Computed values

Mg2LaZnP3 [#194] was studied in optB86b-vdW, where its harmonic mean of the directional hole effective masses equals 0.250 m0.